Compound, Symmetry, Functional, Average electron effective mass [m₀]
TbScGe₂O₇, C2, r²SCAN, 0.49
HfSeS, P3m1, r2SCAN+rVV10, 0.60
InGa₂Te₂Se, Cm, r2SCAN+D3(BJ), 0.22
C8H6N2, P212121, r2SCAN+rVV10, 12.00